- Sc6InAl5 in Immm: DFT (r2SCAN) unscreened Drude plasma frequency ħω_p 3.39 eV, smallest principal value of unscreened ħω_p 3.30 eV, lowest bulk plasmon energy 14.11 eV, −Re(ε)/Im(ε) at a wavelength of 633 nm 0.10, total solar absorptance of an opaque surface 43 %, VLT (10 nm film) 19 %
- Sr2MoO4 in Pbca: r2SCAN+U EFG tensor eigenvalue Vzz for Sr -5.33 ×10²¹ V/m², asymmetry parameter of the electric field gradient at Sr 0.14, absolute value of the nuclear quadrupole coupling constant of strontium 39.3 MHz, highest NQR transition frequency for Sr 6.54 MHz, EFG tensor eigenvalue Vzz for Mo -9.01 ×10²¹ V/m², asymmetry parameter of the electric field gradient at Mo 0.19
- Sc3RhZn8 in R3m: DFT (r2SCAN) density of states at the Fermi level 0.41 per eV per atom
- Ta3Fe5B2 in P4/mbm: DFT (r2SCAN) average volume of tantalum atoms by Bader partitioning 13.1 Å³, average volume of iron atoms by Bader partitioning 11.5 Å³, average volume of boron atoms by Bader partitioning 8.3 Å³
- Bi12MnO20 in C2: r2SCAN+U and PBEsol+U (remark: signs depend on the cell's orientation) piezoelectric strain tensor component d14 -8.7 pC/N, piezoelectric strain tensor component d16 -38.7 pC/N, piezoelectric strain tensor component d21 -24.3 pC/N, piezoelectric strain tensor component d22 -9.8 pC/N, piezoelectric strain tensor component d23 23.7 pC/N, piezoelectric strain tensor component d25 3.3 pC/N
- Sc3TaMn8 in P1: DFT (r2SCAN) C44 70.3 GPa, C55 68.6 GPa, C66 77.1 GPa, C14 -8.1 GPa, C15 0.6 GPa, C16 -0.9 GPa
- C36H22Br3N10 in P-1, at 0.5 GPa: MS-PBEl highest spin magnetic moment among all atomic sites 0.099 μB
- La2Ir4CuGa3 in P-4m2: DFT (r2SCAN) 3d-projected electron count per Cu site in the occupied bands 9.7, band center ε_3d − EF of occupied Cu states -2.70 eV, 4s-projected electron count per Ga site in the occupied bands 1.2, band center ε_4s − EF of occupied Ga states -7.10 eV, 4p-projected electron count per Ga site in the occupied bands 2.2, band center ε_4p − EF of occupied Ga states -3.36 eV
- Ba3SnP3 in P21/c: r2SCAN + spin-orbit coupling (remark: The undoped crystal's own electrons and holes change the coefficient by 10 μV/K or more up to 10¹⁸ per cm³ at 900 K, and the second set's often at heavier doping and lower temperature too. Those values hang on the gap, and on giving electrons and holes the same relaxation time. r2SCAN usually makes a gap too narrow. HSE06 gives these bands a gap of 1.37 eV) relaxation-time-normalized electrical conductivity of the undoped crystal along its most conductive axis at 600 K 0.00052 ×10¹⁸ per Ω m s, relaxation-time-normalized electrical conductivity of the undoped crystal along its most conductive axis at 900 K 0.024 ×10¹⁸ per Ω m s, undoped σ/τ along the second-best conducting axis at 600 K 0.00027 ×10¹⁸ per Ω m s, undoped σ/τ along the second-best conducting axis at 900 K 0.014 ×10¹⁸ per Ω m s, lowest principal conductivity over scattering time at 600 K without doping 0.00011 ×10¹⁸ per Ω m s, lowest principal conductivity over scattering time at 900 K without doping 0.0051 ×10¹⁸ per Ω m s
- Sr3PtZn3 in C2/m: DFT (r2SCAN) average volume of strontium atoms by Bader partitioning 22.6 Å³, average volume of platinum atoms by Bader partitioning 32.1 Å³, average volume of zinc atoms by Bader partitioning 30.3 Å³
- Na3SmBr6 in R-3, Hf on Sm's site: r2SCAN+rVV10 with HSE06 band edges unpaired electron count excluding 4f shells at charge +1 0.00, unpaired electron count excluding 4f shells at charge 0 1, unpaired electron count excluding 4f shells at charge -1 2
- InP, [001], [110] shear strain component = +5.4%: Vashishta (force field) lowest zone-centre optic mode frequency (negative when imaginary) 312.5 1/cm
- Rb3AgI4 in Cmmm: DFT (PBEsol) bulk modulus B 10 GPa
- AgNbS4 in P1: DFT (r2SCAN) average volume per atom 23.3 Å3/atom
- Ag2ThBr8 in C2/m: r2SCAN+rVV10 geometric thickness of one layer (without vdW radii) 4.12 Å, center-to-center distance between adjacent layers in the bulk 5.36 Å, minimum interatomic separation between neighbouring layers 3.77 Å
- 1T-HfTe2, holes: HSE06 + spin-orbit coupling Seebeck coefficient (1e+18 cm⁻³ doping, 300 K) -22 μV/K, Seebeck coefficient (1e+19 cm⁻³ doping, 300 K) -22 μV/K, Seebeck coefficient (1e+20 cm⁻³ doping, 300 K) -16 μV/K, Seebeck coefficient (1e+21 cm⁻³ doping, 300 K) 13 μV/K
- CaAg2Ge2 in P4/nmm: DFT (r2SCAN) Im ε_inter at ħω = 3 eV 9.5, Im ε_inter at ħω = 5 eV 5.6
- CuPtSb in F-43m: PET-MAD-S 1.6 (machine-learned potential) (remark: without LO-TO splitting) highest Γ-point phonon frequency 168 1/cm
- Ba2MnSe3 in Pnma: r2SCAN+rVV10 G-modulus 23.7 GPa, elastic modulus 59.9 GPa, Poisson's ratio 0.26, ρ_calc 5.22 g/cm³, bulk modulus 42.0 GPa, universal anisotropy index (5G_V/GR + KV/KR − 6) 0.19
- tetragonal CuAlSe2(110)/cubic CuBr(110): r2SCAN+rVV10 with dielectric-dependent hybrid r2SCAN band edges (remark: this method missed its lab check) valence band lineup (CuAlSe2 measured from CuBr) 0.27 eV, conduction band lineup (CuAlSe2 measured from CuBr) 0.15 eV
- Zr5Si2Te2 in Cmce: DFT (r2SCAN) (remark: metallic, and in good metals electrons carry most of the heat) B/G 1.72, longitudinal elastic wave velocity (vl) 5.35 km/s, vt 3.06 km/s, average speed of sound 3.40 km/s, θ_Debye 367 K, minimum lattice contribution to the thermal conductivity 0.84 W m-1 K-1
- rhombohedral KLaTe2(0001) with a trigonal CaI2(0001) overlayer: r2SCAN+rVV10 work of separation W_sep 0.182 J m⁻², shortest interatomic distance across the interface 3.68 Å, potential step due to the interface dipole 0.379 eV
- CaCoC in P42/mmc: DFT (r2SCAN) max. atomic moment 1.66 μB, magnetisation μ0M 0.00 T, spin polarization ratio at the Fermi energy (absolute value) 0.00 %, min(E_non-FM) − EFM -131 meV per magnetic atom
- P42/mnm GeO2(110) on I-42d CdSnP2(100), fit 3: r2SCAN+rVV10 with HSE06 band edges valence band lineup (GeO2 measured from CdSnP2) -2.39 eV, conduction band lineup (GeO2 measured from CdSnP2) 0.156 eV
- Sr9Cu2Zn4O14 in C2/m, electrons: HSE06 + spin-orbit coupling (S²σ/τ)_max at T = 300 K 4.1 ×10¹⁰ W/(m K² s), (S²σ/τ)_max at T = 600 K 9.1 ×10¹⁰ W/(m K² s), (S²σ/τ)_max at T = 900 K 13 ×10¹⁰ W/(m K² s)
- Ba2AgBi2 in C2/m: hybrid DFT (HSE06) calculated band-gap energy (incl. SOC) 0.00 eV
- HfNi2Si2 in I4/mmm, 15 GPa: hybrid DFT (HSE06) lowest zone-centre optic mode frequency (negative when imaginary) 165.3 1/cm
- SiCl4 in C2/c: HSE06+BSE binding energy of the lowest Q = 0 exciton 2.458 eV, excitation energy of the lowest-lying bright excitonic state 5.668 eV, lowest photon energy hν with α ≥ 10 μm⁻¹ 5.534 eV, reflectance at 589 nm 6.666 %, refractive index at 589 nm 1.696
- Y3SnTe2 in Immm: r2SCAN+rVV10 average partial charge on yttrium by Bader partitioning 1.68 e, average partial charge on tin by Bader partitioning -2.03 e, average partial charge on tellurium by Bader partitioning -1.50 e
- tetragonal CaGeN2(100) with an orthorhombic Pd3S(001) overlayer: r2SCAN+rVV10 shortest interatomic distance across the interface 1.99 Å
- La2Pd4ZnAl3 in P-4m2: DFT (r2SCAN) plasma frequency ωp 4.02 eV, vF,rms 4.12 ×10⁵ m/s, ρ0λ product 13.8 ×10⁻¹⁶ Ω m², minimum unscreened plasma frequency 2.67 eV, Drude plasma energy (maximum over directions) 4.54 eV, best-axis ρλ 10.6 ×10⁻¹⁶ Ω m²
- YRhCuGe2 in I-4m2: DFT (r2SCAN) ΔHf -0.69 eV/atom